Within r²SCAN, Re2B (I4/mcm) is found to have a net moment per formula unit of 0.00 μB.
Within HSE06+D3, zinc silicofluoride (R-3) is found to have a net moment per formula unit of 0.00 μB.
CaU3Sb2Te3 (P63/mcm) was studied in r²SCAN+rVV10, where its net moment per formula unit equals 9.25 μB.
Within r²SCAN, lanthanum aluminum oxide (Imma) is found to have a net moment per formula unit of 0.00 μB.
LaCeY6Ag4 (I4/mmm) was studied in LDA, where its net moment per formula unit equals 0.00 μB.
GdScCu4 (Pmma) was studied in GGA-PBEsol (remark: other calculations of this phase find no net moment), where its net moment per formula unit equals 7.17 μB.
α-pentalithium aluminate was studied in r²SCAN, where its net moment per formula unit equals 0.00 μB.
Within r²SCAN, Ca11Fe2N10 (Cm) is found to have a net moment per formula unit of 0.00 μB.
Pu2Si2O7 (C2/m) was studied in r²SCAN+U, where its net moment per formula unit equals 0.00 μB.
Within r²SCAN, CaCoIr (Imma) is found to have a net moment per formula unit of 0.00 μB.
K2MnPdF6 (P4/mmm) was studied in r²SCAN+U, where its net moment per formula unit equals 0.00 μB.
Sc2Cu5Ga3 (Cmc21) was studied in r²SCAN, where its net moment per formula unit equals 0.00 μB.
Ti2CrAl5 (P4/mmm) was studied in r²SCAN, where its net moment per formula unit equals 0.00 μB.
Within LDA (VWN), Fe5Ir (C2/m) (remark: another spin order may be lower) is found to have a net moment per formula unit of 12.37 μB.
Within LAK, Sr2VSnS6 (P-3m1) (remark: another spin order may be lower) is found to have a net moment per formula unit of 1.00 μB.
Pu3HfO7 (Cmcm) was studied in r²SCAN, where its net moment per formula unit equals 14.00 μB.